CaMnSb2 (P4/nmm) | HISS (remark: not the ground state) | calculated band gap 0.00 eV
BaBr8Na6 (Fm-3m) | r²SCAN + spin-orbit coupling | energy separation of the spin-split valence bands 0.00 meV | valence-band spin-splitting coefficient α 0.00 eV Å | energy separation of the spin-split conduction bands 0.00 meV | conduction band spin splitting parameter αc 0.00 eV Å
2H-MoS2 (P63/mmc), holes | r²SCAN + spin-orbit coupling (remark: The undoped crystal's own electrons and holes change the coefficient by 10 μV/K or more up to 10¹⁸ per cm³ at 900 K, and the second set's often at heavier doping and lower temperature too. Those values hang on the gap, and on giving electrons and holes the same relaxation time. r2SCAN usually makes a gap too narrow. HSE06 gives these bands a gap of 1.46 eV) | Seebeck coefficient at 600 K and a carrier concentration of 1e+18 cm⁻³ 546 μV K⁻¹ | Seebeck coefficient at 600 K and a carrier concentration of 1e+19 cm⁻³ 349 μV K⁻¹ | Seebeck coefficient at 600 K and a carrier concentration of 1e+20 cm⁻³ 168 μV K⁻¹ | Seebeck coefficient at 600 K and a carrier concentration of 1e+21 cm⁻³ 46 μV K⁻¹
CsFHO3P (P-1) | r2SCAN meta-GGA | elastic stiffness C24 -0.1 GPa | elastic stiffness C25 0.0 GPa | elastic stiffness C26 0.8 GPa | elastic stiffness C34 -1.6 GPa | elastic stiffness C35 -4.7 GPa | elastic stiffness C36 -0.7 GPa
AuPt2Sc4Zn (R-3m) | r2SCAN meta-GGA | rigidity modulus 40.8 GPa | Young's modulus 110 GPa | ν 0.35 | density ρ 9.44 g cm⁻³ | K 121 GPa | universal anisotropy factor AU 0.31
YTiPt6 (P4/mmm) | r2SCAN meta-GGA | Drude plasma energy 3.6 eV | root mean square electron velocity on the Fermi surface 0.43 ×10⁶ m/s | electron–phonon coupling-weighted log-average phonon energy ħω_log 12 meV | coupling-weighted RMS phonon energy 15 meV | product λ⟨ω²⟩ of electron-phonon coupling strength and mean-square phonon energy 44 meV² | energy below which phonons contribute 50% of the EPC constant λ 13 meV
Ca2MgSr (P4/mmm) | r2SCAN meta-GGA | ΔHf -0.02 eV atom⁻¹
SrMg2ZnGa (I4mm) | r2SCAN meta-GGA | rigidity modulus 15.8 GPa | Young's modulus 42.1 GPa | ν 0.33 | density ρ 3.74 g cm⁻³ | K 42.0 GPa | universal anisotropy factor AU 4.0
AsGePZn (Cc) | r2SCAN meta-GGA | bulk elastic modulus 77 GPa
IrLa2Mg4Pd (Amm2) | r2SCAN meta-GGA | average atomic basin volume of lanthanum from Bader analysis 26.2 Å³ | average atomic basin volume of magnesium from Bader analysis 12.3 Å³ | average atomic basin volume of iridium from Bader analysis 44.7 Å³ | average atomic basin volume of palladium from Bader analysis 40.2 Å³
InSb2Zn2 (I4/mmm) | r²SCAN+rVV10 | number of 3d electrons per zinc atom in filled states 10 | occupied Zn 3d band center relative to the Fermi level -7.60 eV | number of 5s electrons per indium atom in filled states 1.7 | occupied In 5s band center relative to the Fermi level -4.05 eV | number of 5p electrons per indium atom in filled states 1.3 | number of 5s electrons per antimony atom in filled states 1.8
LaYCu2O2S2 (P4mm), electrons | HSE06 + spin-orbit coupling | maximum power factor divided by relaxation time at 900 K 27 ×10¹⁰ W/(m K² s)
S3Sb2 (P21/m), no spin | r²SCAN+rVV10 | ΔHf -0.30 eV atom⁻¹; vs measured: S3Sb2 (Pnma): formation enthalpy = -35.7 kcal/mol (291 K)
Ag5AlAu2 (Pbam) | DFT (PBEsol) | density of states within about 0.4 eV of the Fermi energy 0.279 states/eV per atom
BCa2HN2 (Pnma) | r2SCAN meta-GGA | bulk-to-shear modulus ratio 2.72 | vl 6.70 km s⁻¹ | speed of sound (transverse waves) 3.33 km s⁻¹ | Debye-averaged speed of sound 3.74 km s⁻¹ | characteristic Debye temperature Θ 463 K | minimum phonon thermal conductivity 1.3 W/(m K)
La3Zn8In3 (Immm) | r2SCAN meta-GGA | 400–700 nm absorption cross section per volume of a sphere in water in the small-particle limit 17 μm²/μm³ | 700–1350 nm absorption cross section per volume of a sphere in water in the small-particle limit 4.0 μm²/μm³
a-Ta2O5-Al2O3-BaO (molar ratio 64:16.2:19.8) | r²SCAN+rVV10 (remark: a learned potential made the glass) | electronic contribution to the dielectric constant 3.85 | static dielectric constant 16.7
MnO3Sr (C2/c) | r²SCAN+U | conduction-band effective mass 3.10 m₀
Dy3Rb3S8Zr (R-3m) | r²SCAN+rVV10 shifted to the HSE06 gap (remark: 4f levels left out) | calculated absorption onset energy minus bandgap 0.28 eV | E_onset (direct absorption, α = 10/μm) 3.53 eV | α at 589 nm (direct transitions only) 0.00 per μm | photovoltaic efficiency limit of a 0.5 μm film from direct optical transitions 4.3 %
a-Si0.9Zr0.1O0.96N0.69 | r²SCAN+rVV10 (remark: a learned potential made the glass) | harmonic phonon specific heat at 100 K 0.196 J/g·K | harmonic phonon specific heat at 150 K 0.335 J/g·K | harmonic phonon specific heat at 200 K 0.458 J/g·K | harmonic phonon specific heat at 250 K 0.563 J/g·K | harmonic phonon specific heat at 300 K 0.651 J/g·K | harmonic phonon specific heat at 400 K 0.784 J/g·K
ordered Hf0.75Zr0.25Pt (Pm) | r2SCAN meta-GGA | Vzz(Zr) -6.25 ×10²¹ V/m² | electric field gradient asymmetry η at the zirconium nucleus 0.97 | abs(CQ) for Zr 26.6 MHz | highest pure quadrupole resonance frequency of zirconium 7.07 MHz
PbZrO4 (I41md) | r2SCAN meta-GGA | Vzz(Pb) 16.2 ×10²¹ V/m² | electric field gradient asymmetry η at the lead nucleus 0.45 | Vzz(Zr) 7.50 ×10²¹ V/m² | electric field gradient asymmetry η at the zirconium nucleus 0.38 | abs(CQ) for Zr 31.9 MHz | highest pure quadrupole resonance frequency of zirconium 9.33 MHz
FeMn5V4 (P4/mmm) | r2SCAN meta-GGA | position of the reflectivity dip 610 nm | reflectivity at the bottom of the spectral dip 46 %
Mg3Pt4Cu (P4/mmm) | r2SCAN meta-GGA | average interband dielectric loss factor ε″ over the 800–2500 nm band 32
RbTlS5 (Cm) | r²SCAN+rVV10 | electron density-of-states effective mass 1.9 m₀ | effective conduction band density of states (300 K) 6.5e+19 cm⁻³ | ΔE to next CB 0.78 eV | effective hole mass 1.6 m₀ | m*_DOS,h 2.6 m₀ | effective valence band density of states (300 K) 1e+20 cm⁻³
C19H13NO (P-1) | r²SCAN+rVV10 shifted to the HSE06 gap | E_onset (direct absorption, α = 1/μm) 3.13 eV | calculated absorption onset energy minus bandgap 0.05 eV | E_onset (direct absorption, α = 10/μm) 3.29 eV | α at 589 nm (direct transitions only) 0.00 per μm | photovoltaic efficiency limit of a 0.5 μm film from direct optical transitions 2.0 %
AgCo2Y (P4/mmm) | MACE-MPA-0 (machine-learned potential) | ΔHf 0.16 eV atom⁻¹
alpha-WB (I41/amd), dilute O solute on B's site | r2SCAN meta-GGA | solution energy E_sol at solute saturation 4.05 eV | change in volume on solute incorporation 3.1 Å³ per solute atom
ordered In0.75Ga0.25P (P-43m), Vac_P defect | r²SCAN with HSE06 band edges (remark: further charges may be stable) | (+/3+) defect level above the top of the valence band 0.10 eV | (+/3+) defect level below the bottom of the conduction band 1.47 eV | (-/+) defect level above the top of the valence band 1.08 eV | (-/+) defect level below the bottom of the conduction band 0.49 eV
C12H15N3S (P-1) | r²SCAN+rVV10 | Vzz(S) 21.4 ×10²¹ V/m² | electric field gradient asymmetry η at the sulfur nucleus 0.60 | abs(CQ) for S 36.0 MHz | highest pure quadrupole resonance frequency of sulfur 19.0 MHz
Mo2Ir3Zn (P4/mmm) | OFR2 | volume per atom 14.3 Å³/atom
BCo3Ti (Pm-3m) | MACE-MPA-0 (machine-learned potential) | lowest zone-center optical phonon frequency (negative if imaginary) 134.5 1/cm